| Crystal | Space group | Method | Remark | Result |
|---|---|---|---|---|
| Hf2TiPt4Sb4 | I-42m | r2SCAN | signs depend on the cell's orientation | r41 1.66 pm/V; r63 1.53 pm/V |
| Nb₅V₃S₂₀ | #8 | r2SCAN+rVV10 | - | d_interlayer (bulk) 7.99 Å; shortest interlayer contact 3.22 Å |